r²SCAN gives hexagonal Au2Mg [P63/mmc] a formation energy of -0.5 eV atom⁻¹. r2SCAN+rVV10 gives triclinic S4I2O15 [P1] a theoretical Eg of 2.7 eV.